Computed values

Task: estimate the rev-vdW-DF2 result for alpha-SnSe.
Answer: volume of the conventional unit cell (Z = 4) 218.1 Å³